Computed values

| compound | space group | functional | remark | magnetic moment per formula unit [μB] |
|---|---|---|---|---|
| monoclinic NaCeCuCl$_6$ | C2/c | r2SCAN+rVV10 | - | 0.00 |
| monoclinic MgCd$_2$Se$_2$S | Cc | DFT (r2SCAN) | - | 0.00 |
| tetragonal Nb$_2$FeIr | P4/mmm | DFT (PBEsol) | doubtful; another spin order may be lower | 1.13 |
| cubic GeF$_4$ | I$\bar{4}$3m | r2SCAN+D4 | - | 0.00 |
| tetragonal Cu$_2$HgBr$_4$ | I$\bar{4}$2m | r2SCAN+rVV10 | - | 0.00 |
| PrTaO4 | C2/c | hybrid DFT (HSE06) | 4f moments left out | 0.00 |
| cubic Ti$_3$NbN$_4$ | Pm$\bar{3}$m | DFT (r2SCAN) | - | 0.00 |
| Hf5Fe4Al | P4/mmm | HISS | another spin order may be lower | 1.30 |
| orthorhombic Ni$_6$SiB | Pmc2$_1$ | DFT (r2SCAN) | - | 0.00 |
| rhombohedral ZnHf$_2$N$_2$S$_2$ | R$\bar{3}$m | rev-vdW-DF2 | - | 0.00 |
| cubic Cu$_6$FeO$_8$ | Fm$\bar{3}$m | r2SCAN+U | the magnetic order is undecided | 4.00 |
| KLaNbRuO6 | F-43m | DFT (r2SCAN) | another spin order may be lower | 1.00 |
| rhombohedral CrWCl$_6$ | R3 | r2SCAN+U | the magnetic order is undecided | 6.0 |
| monoclinic Na$_2$AuCoO$_4$ | Pm | DFT (LDA) | - | 0.00 |
| ZnWN2 | R3m | DFT (r2SCAN) | - | 0.00 |
| Ru3RhCo3 | R3m | vdW-DF2 | another spin order may be lower | 3.79 |
| CoNi5 | P4/mmm | optB88-vdW | - | 4.63 |
| Co2Al5 | P63/mmc | vdW-DF3-opt2 | - | 0.00 |
| tetragonal GdAu$_2$Si$_2$ | I4/mmm | DFT (r2SCAN) | - | 0.00 |
| rhombohedral Ni$_2$IrPd | R$\bar{3}$m | DFT (r2SCAN) | - | 0.00 |
| corundum-type V2O3 | R-3c | HSE03 | other calculations of this phase find no net moment | 4.0 |
| monoclinic NaMnF$_4$ | P2$_1$/c | r2SCAN+U | the magnetic order is undecided | 4.00 |
| tetragonal Sr$_2$VSe$_4$ | I4/mmm | hybrid DFT (HSE06) | another spin order may be lower | 1.00 |
| monoclinic Na$_2$In$_2$GeSe$_6$ | Cc | r2SCAN+rVV10 | - | 0.00 |
| rhombohedral MgZr$_2$NbO$_3$N$_3$ | R3 | DFT (r2SCAN) | - | 0.00 |
| monoclinic TaTiVHfS$_8$ | P2/m | vdW-DF2 | another spin order may be lower | 1.81 |
| hexagonal EuYRu$_4$Al$_6$ | P6/mmm | DFT (PBEsol) | another spin order may be lower | 7.23 |
| Li2PtAl2 | P-3m1 | DFT (r2SCAN) | - | 0.00 |
| trigonal NaMgPuCl$_6$ | P$\bar{3}$1c | r2SCAN+rVV10 | - | 5.00 |
| tetragonal MnFeCoNi$_9$ | P4mm | DFT (r2SCAN) | another spin order may be lower | 14.73 |
| orthorhombic Sc$_3$CuC$_4$ | Immm | DFT (PBE) | - | 0.00 |
| rhombohedral LaBi$_3$Sn$_3$Se$_3$S$_9$ | R3c | DFT (r2SCAN) | - | 0.00 |